DFT results

Zr4CoBi in P21/m by r²SCAN → bare Drude plasma energy 1.83 eV, lowest principal unscreened plasma frequency 1.50 eV, lowest plasmon frequency 15.89 eV, αs (opaque sample) 46 %, visible transmittance T_vis at a film thickness of 10 nm 21 %, hyperbolic bandwidth 0.00 eV